Computed values

compound & space group & functional & imaginary part of the interband dielectric function averaged over 800–2500 nm & spectrally averaged (700–1350 nm) volume-normalised absorption of a small nanosphere in water [μm² per μm³] & spectrally averaged (400–700 nm) volume-normalised absorption of a small nanosphere in water [μm² per μm³] \\
\hline
In₃Bi₃Se₈ & #166 & r2SCAN+rVV10 & 3.2 & 4.2 & 7.3 \\
Y4TeS2 & R-3m & r2SCAN+rVV10 & 34.1 & 7.9 & 27.5 \\
Ti₃PtN₂ & #194 & r2SCAN & 50.9 & 4.4 & 18.1 \\
Nb₃TiN₄ & #221 & r2SCAN & 14.1 & 0.83 & 31.0 \\